Simulation summary

crystal; space group; functional; reflectance (450 nm) [%]; reflectance (550 nm) [%]; reflectance (633 nm) [%]; reflectance (650 nm) [%]
V2Mo; #69; r2SCAN meta-GGA; 55; 58; 60; 60